Calculated properties

monoclinic Y2Be2SiO7 (P21, No. 4) | r²SCAN | volume of the conventional unit cell 509.3 Å³ | number of atoms in the cell 48 | volume per atom 10.61 Å³